Simulation summary

Calculations on KAlC2O6 (R-3, No. 148) with PET-OMat-S (machine-learned potential) yield a bulk modulus K of 61 GPa.
Calculations on BaHCl(001) on top of GaAs(110) with r2SCAN+rVV10 with HSE06 band edges yield a valence-band edge of BaHCl above that of GaAs of -1.34 eV and a conduction-band edge of BaHCl above that of GaAs of 1.79 eV.
Calculations on a N atom occupying a Se lattice site in disodium triselenide (Pnma, No. 62) (4c site (0.38, 0.25, 0.2)) with r2SCAN with HSE06 band edges (remark: further charges may be stable) yield a ZPL for capture of a valence-band hole (initial charge state -1) of 1.02 eV.
Calculations on La3Sn7 (Cmmm, No. 65) with r2SCAN meta-GGA yield a spectral reflectance R(λ) at 450 nm of 59 %, a spectral reflectance R(λ) at 550 nm of 57 %, a spectral reflectance R(λ) at 633 nm of 62 % and a spectral reflectance R(λ) at 650 nm of 62 %.
Calculations on Sr3Zn4Ga4 (Immm) with r2SCAN meta-GGA yield a mean formation energy of a set of vacancies of 1.36 eV.
Calculations on a (0001) slab of Sc3TiO6 (R-3, No. 148) with r2SCAN meta-GGA yield a surface formation energy of 1.34 J/m2.
With r2SCAN meta-GGA, we obtain for Ti2W2C3 (C2/m, No. 12) a spectral reflectance R(λ) at 450 nm of 48 %, a spectral reflectance R(λ) at 550 nm of 51 %, a spectral reflectance R(λ) at 633 nm of 52 % and a spectral reflectance R(λ) at 650 nm of 53 %.
With r2SCAN meta-GGA, we obtain for AlGa2P2Sb (Cm, No. 8) an enthalpy of formation of -0.44 eV per atom.
With r2SCAN+rVV10, we obtain for Fr4BrCl3 (Cmmm) a density-of-states mass of conduction electrons of 0.35 m_e, an effective density of states for electrons at room temperature of 5.3e+18 per cm³, a ΔE to next CB of 0.82 eV, an effective mass of holes of 2.7 m_e, a hole density-of-states effective mass of 8.9 m_e and a VB effective density of states at room temperature of 6.6e+20 per cm³.
Calculations on a RuO2(100)/Ta2GaC(0001) junction, fit 2 with r2SCAN+rVV10 yield a work of separation (WoS) of 5.24 J/m2, a shortest distance across the interface of 1.92 Å and a contact potential difference of 0.719 eV.
Calculations on holes in ScF3 (Pm-3m) with r2SCAN+SOC yield a thermoelectric power at room temperature and a carrier density of 1e+18 cm⁻³ of 823 μV/K, a thermoelectric power at room temperature and a carrier density of 1e+19 cm⁻³ of 625 μV/K, a thermoelectric power at room temperature and a carrier density of 1e+20 cm⁻³ of 427 μV/K and a thermoelectric power at room temperature and a carrier density of 1e+21 cm⁻³ of 232 μV/K.
With r2SCAN meta-GGA, we obtain for LaNiRhGaSn (P4/nmm, No. 129) an enthalpy of formation of -0.69 eV per atom.
With r2SCAN+rVV10, we obtain for amorphous yttrium hafnium zirconium silicon oxide (Y0.55Hf0.2Zr0.2Si0.05O1.725) (remark: a learned potential made the glass) a mass density of 5.97 g/cm³.
Calculations on Rb2KAsO4 (I-42m) with r2SCAN+SOC yield a spin splitting ΔE_VB of 0.00 meV and a spin splitting of the conduction band of 0.00 meV.
With r2SCAN+rVV10 with HSE06 band edges, we obtain for N on S's site in BaAg2SnSeS3 (P1) (site 1a at 0.17 0.06 0.51) an acceptor ionization energy (0/-1) of 0.04 eV and an acceptor level (0/-1) below E_c of 1.17 eV.
With r2SCAN+rVV10, we obtain for BaCaAuTe3 (Cmcm, No. 63) a dip position in the reflection spectrum of 680 nm and a reflectance R(λ_dip) of 12 %.